[rMS-RPBEl] Y2Pb [P4/nmm]: cell volume (Z = 2) = 181.1 Å³
[DFT (r2SCAN)] Ni6ZnSnN2 [P4/mmm]: cell volume (10 atoms) = 109.1 Å³, volume per atom = 10.91 Å³
[PET-OMAD-S+D3(BJ) (machine-learned potential)] tetragonal ordered Ba₀.₅Ca₀.₅Te [P4/mmm, No. 123]: cell volume (4 atoms) = 142.3 Å³
[DFT (r2SCAN)] monoclinic Ag₅Sn [C2/m, No. 12]: cell volume = 219.0 Å³, number of formula units Z = 2, volume per atom = 18.25 Å³
[r2SCAN+rVV10] tetragonal Cs₂PdI₂Cl₄ [I4/mmm, No. 139]: cell volume = 576.0 Å³, number of atoms in the cell = 18
[r2SCAN+D3(BJ)] orthorhombic RbAuO₂ [Cmcm, No. 63]: cell volume (Z = 4) = 333.0 Å³
[DFT-LDA] tetragonal ZrTiS₄ [I4̄m2, No. 119]: cell volume = 244.8 Å³, number of formula units Z = 2
[DFT (PBE)] NbVCl6 [Fdd2]: cell volume = 1622 Å³, number of atoms in the cell = 64, volume per atom = 25.35 Å³
[optB88-vdW] cubic NbRuP [F4̄3m, No. 216]: cell volume = 201.7 Å³, number of atoms in the cell = 12
[DFT (PBE)] rutile-type MnF₂: cell volume (Z = 2) = 80.90 Å³
[PET-OMat-S+D3(BJ) (machine-learned potential)] chalcopyrite ZnSnSb₂: cell volume (16 atoms) = 501.7 Å³
[DFT (r2SCAN)] tetragonal Sr₂Pd₃Zn₄Al [P4̄m2, No. 115]: cell volume = 198.4 Å³, number of formula units Z = 1, volume per atom = 19.84 Å³
[WC] tetragonal LiInSe₂ [P4̄m2, No. 115]: cell volume = 103.0 Å³, number of formula units Z = 1
[r2SCAN+rVV10] rhombohedral SnP₂S₆ [R3, No. 146]: cell volume (hexagonal axes) = 610.7 Å³, number of atoms in the cell = 27, volume per atom = 22.62 Å³
[MACE-MPA-0 (machine-learned potential)] monoclinic InAlS₂ [C2/c, No. 15]: cell volume = 430.6 Å³, number of formula units Z = 4, volume per atom = 26.91 Å³
[DFT (r2SCAN)] Au2Al2S2TeSe [P1]: cell volume = 197.8 Å³, number of atoms in the cell = 8
[r2SCAN+rVV10] TlPdF6 [P-1]: cell volume (8 atoms) = 109.1 Å³, volume per atom = 13.64 Å³
[rVV10] monoclinic VPtSe₃Te [Pm, No. 6]: cell volume (6 atoms) = 137.9 Å³
[DFT (PBE)] rhombohedral Sr₂AsBr [R3̄m, No. 166]: cell volume (hexagonal axes, Z = 3) = 406.0 Å³
[rev-vdW-DF2] ZrTaSe2Te2 [P-6m2]: cell volume = 153.6 Å³, number of formula units Z = 1, volume per atom = 25.60 Å³
[PET-OMat-S (machine-learned potential)] tetragonal TaAs [I4₁md, No. 109]: cell volume (8 atoms) = 141.1 Å³
[DFT (r2SCAN)] K3Ba3VAs4 [P63mc]: cell volume = 755.0 Å³, number of formula units Z = 2
[PET-OMat-S (machine-learned potential)] cubic Ru₇Ni [Im3̄m, No. 229]: cell volume = 222.0 Å³, number of formula units Z = 2, volume per atom = 13.87 Å³
[DFT (r2SCAN)] orthorhombic La₂MgGaS₅ [Cmc2₁, No. 36]: cell volume = 787.3 Å³, number of formula units Z = 4